Computed values

compound; symmetry; functional; result
Ti8AlGe2; C2/m; DFT-r2SCAN; ρλ along the worst axis 44.7 ×10⁻¹⁶ Ω m²
V2Pd8Pt; C2/m; DFT-r2SCAN; "ρλ along the worst axis 18.8 ×10⁻¹⁶ Ω m²; charge-current spin polarization P_j -18 %"
Ti15NbO32; P-4m2; r2SCAN+U; ρλ along the worst axis 622 ×10⁻¹⁶ Ω m²
V5Fe5Si6; Amm2; DFT-r2SCAN; "ρλ along the worst axis 33.8 ×10⁻¹⁶ Ω m²; charge-current spin polarization P_j -11 %"
Ag4Au4Sn; I4/mmm; DFT-r2SCAN; ρλ along the worst axis 12.7 ×10⁻¹⁶ Ω m²
Ca2Sc3Pt4; P2_1/c; DFT-r2SCAN; ρλ along the worst axis 39.9 ×10⁻¹⁶ Ω m²
Zr2ZnSi2; C2/m; DFT-r2SCAN; ρλ along the worst axis 49.7 ×10⁻¹⁶ Ω m²
Sc4Mg5Ni2; P2/m; DFT-r2SCAN; ρλ along the worst axis 21.4 ×10⁻¹⁶ Ω m²
Ba2Y3Sn4; P21/c; DFT-r2SCAN; "ρλ along the worst axis 311 ×10⁻¹⁶ Ω m²; charge-current spin polarization P_j 42 %"
Pt2Cu3Ga8; Cmmm; DFT-r2SCAN; ρλ along the worst axis 14.7 ×10⁻¹⁶ Ω m²
Hf2PdAl3; P6_3/mmc; DFT-r2SCAN; "ρλ along the worst axis 21.6 ×10⁻¹⁶ Ω m²; charge-current spin polarization P_j -24 %"
Ta2WSe6; C2/m; r2SCAN+rVV10; ρλ along the worst axis 155 ×10⁻¹⁶ Ω m²